Simulation summary

Q: What does r2SCAN meta-GGA give for the (0 1 0) facet of La$_3$InTe$_2$ (Cmcm, #63) (remark: on the first side of (010), next to La)?
A: The activation barrier E$_a$ for dissociative adsorption of CH$_4$(g) calculated with the r2SCAN functional is 1.58 eV, the r²SCAN barrier height ΔE‡ for dissociating adsorbed CH$_4$ is 1.73 eV, the energy of the CH$_4$ dissociation transition state with the r2SCAN functional is 1.58 eV and the r2SCAN dissociative adsorption energy of CH$_4$ (adjacent fragments) is 0.48 eV.